First-principles data

r2SCAN run on InCmS3 (Pmc21) finished: mean electron mass = 0.78 electron masses
r²SCAN+U run on MgV4O10 (P-1) finished: mean electron mass = 2.90 electron masses